We ran HSE06 + SOC on holes in YNbPd2Sn2 [Pmn21] and found that its Seebeck coefficient at 900 K and a carrier concentration of 1e+18 cm⁻³ is -95 uV/K, its Seebeck coefficient at 900 K and a carrier concentration of 1e+19 cm⁻³ is 157 uV/K, its Seebeck coefficient at 900 K and a carrier concentration of 1e+20 cm⁻³ is 324 uV/K and its Seebeck coefficient at 900 K and a carrier concentration of 1e+21 cm⁻³ is 159 uV/K. When Fm-3m MgO(100) on F-43m TiNiSn(100) is calculated with r2SCAN+rVV10 with HSE06 band edges, the valence band discontinuity ΔE_v (positive if higher in MgO) is -2.76 eV and the conduction band discontinuity ΔE_c (positive if higher in MgO) is 3.33 eV. We ran r²SCAN on tetragonal PtTl2 [I4/mcm] and found that its bulk modulus is 75 GPa. We ran r²SCAN on monoclinic InAlSe3 [Cc] and found that its bulk modulus is 30 GPa. We ran r2SCAN+rVV10 on hexagonal Zr3Al3C5 (0001) on orthorhombic GeSe (100) (remark: this method failed a lab check: work of separation) and found that its W_sep is 1.28 J/m². We ran r²SCAN on CoInSn4 [C2/c] and found that its local magnetic moment on Co is 0.92 μB. When hexagonal boron nitride (at a temperature of 300 K) is calculated with r2SCAN+rVV10, the median phonon group velocity (heat-carrying modes, κ_max direction) is 9.7 km s⁻¹ and the median τ of heat-carrying phonons along the κ_max direction is 6.5 ps. When hole transport in orthorhombic magnesium dititanate [Cmc21] is calculated with r2SCAN + SOC, the Seebeck coefficient at 600 K and a carrier concentration of 1e+18 cm⁻³ is 791 uV/K, the Seebeck coefficient at 600 K and a carrier concentration of 1e+19 cm⁻³ is 593 uV/K, the Seebeck coefficient at 600 K and a carrier concentration of 1e+20 cm⁻³ is 395 uV/K and the Seebeck coefficient at 600 K and a carrier concentration of 1e+21 cm⁻³ is 205 uV/K. We ran HSE on rhombohedral ordered Mg0.5Hg0.5Te [R3m] and found that its κ_L along a at room temperature (HSE06, BTE) is 2.79 W m-1 K-1, its lattice thermal conductivity along the b axis at room temperature from the Boltzmann transport equation with HSE06 is 2.79 W m-1 K-1, its HSE06 κ_ph(300 K) along the crystallographic c axis from the Peierls–Boltzmann equation is 2.01 W m-1 K-1, its κ-weighted median phonon MFP (HSE06, BTE, 300 K) is 58.1 nm, its HSE06-BTE average κ_lat at room temperature with no isotope scattering is 2.55 W m-1 K-1 and its HSE06-BTE ratio of four-phonon to total scattering for heat-conducting modes at room temperature is 28.2 %. When Sr5P3H [P63/mcm] is calculated with r2SCAN+rVV10, the cell volume per atom is 25.6 A^3/atom. We ran r²SCAN on hexagonal CaPt2In [P63/mmc] and found that its density of electronic states at ε_F is 0.39 per eV per atom. We ran r²SCAN on tetragonal CaLa2Rh2 [P4/mbm] and found that its C11 is 83.3 GPa, its C12 is 59.2 GPa, its C13 is 52.5 GPa, its C33 is 97.0 GPa, its C44 is 13.2 GPa and its C66 is 26.3 GPa. We ran r2SCAN+rVV10 with HSE06 band edges on a V_Zn center in trigonal ordered Cd0.5Zn0.5Se [P3m1] and found that its zero-phonon transition energy for electron capture by the q = -1 defect is 1.07 eV, its structural relaxation energy after a defect of charge -1 captures an electron is 0.39 eV, its mean phonon energy E_ph for capture of an electron by the -1 charge state is 13 meV, its lower limit of the Huang-Rhys parameter for electron capture at q = -1 is 29.9, its classical barrier for nonradiative electron capture in the -1 charge state is 0.29 eV and its PL peak position for radiative electron capture by the -1 charge state is 0.67 eV. We ran r2SCAN shifted to the HSE06 gap on Ta9O21(AsO4) [I-4] and found that its lowest photon energy with direct absorption coefficient α_dir ≥ 1 μm⁻¹ is 4.91 eV, its calculated optical absorption onset relative to E_g is 0.54 eV, its lowest photon energy with direct absorption coefficient α_dir ≥ 10 μm⁻¹ is 5.24 eV, its coefficient of direct absorption for 589 nm light is 0.00 per μm and its ideal solar conversion efficiency of a 0.5 micron thick PV cell without phonon-assisted absorption is 0.0 %. When tetragonal CaIr2In2 [I4/mmm] (input structure in space group I4/mmm) is calculated with rMS-RPBEl, the formation energy per atom is -0.24 eV/atom. When rhombohedral NaScS2 [R3m] is calculated with PET-MAD-S 1.6 (machine-learned potential), the lowest zone-center optical phonon frequency (negative if imaginary) is 126.6 cm-1, the direction-averaged lattice contribution to the thermal conductivity at room temperature is 5.556 W m-1 K-1, the lattice thermal conductivity κ_⊥ (normal to c) at room temperature is 7.071 W m-1 K-1, the c-axis component of the lattice thermal conductivity tensor at room temperature is 2.524 W m-1 K-1 and the average lattice thermal conductivity of the isotopically pure crystal at room temperature is 5.577 W m-1 K-1.